DFT results

1. monoclinic Rb₂NbF₇ in C2/c: r²SCAN m_h* (4° from c) 18 m_0
2. non-crystalline Sb₂₈Te₂₀Se₅₂: r²SCAN+rVV10 (remark: a learned potential made the glass) phonon heat capacity C_v(100 K) in the harmonic approximation 0.196 kJ/(kg K), phonon heat capacity C_v(150 K) in the harmonic approximation 0.221 kJ/(kg K), phonon heat capacity C_v(200 K) in the harmonic approximation 0.232 kJ/(kg K), phonon heat capacity C_v(250 K) in the harmonic approximation 0.237 kJ/(kg K), phonon heat capacity C_v(300 K) in the harmonic approximation 0.240 kJ/(kg K), phonon heat capacity C_v(400 K) in the harmonic approximation 0.243 kJ/(kg K)
3. LaNi₂Zn₅, (010) thin film, thickness ≈ 7 Å, indices referred to the ordered cell, Hg substituted for the outermost Zn: optB88-vdW (remark: doubtful) electronic density of states near the Fermi level (within about 0.2 eV) 0.594 states/eV per atom
4. P4/mmm K2PdCl4(001) on Fd-3m C(100): r²SCAN+rVV10 with HSE06 band edges valence band offset of K₂PdCl₄ with respect to C 0.914 eV, conduction band offset of K₂PdCl₄ with respect to C -1.34 eV
5. Bi2S2.25Se0.75 in Pnma, random alloy: HSE band gap from the valence band maximum to the conduction band edge near k = (0, 0.26, 0) 2.01 eV, band gap from the valence band maximum to the conduction band edge near k = (0, 0.14, 0) 2.02 eV, band gap from the valence band maximum to the conduction band edge near k = (0.31, 0.31, 0) 2.03 eV
6. monoclinic Na₂HOBr (010) in P2₁/m, 3.7 Å thick film: HISS+SOC E_vac − E_VBM 7.42 eV
7. SnPt2S2Se4 in C2: r²SCAN+rVV10 mean atomic volume 23.1 Å3/atom
8. Ca2La2RhPt2 in C2/m: r²SCAN nearest-neighbour La–Rh distance 2.82 Å, nearest-neighbour Ca–Rh distance 2.95 Å, nearest-neighbour Ca–Pt distance 2.96 Å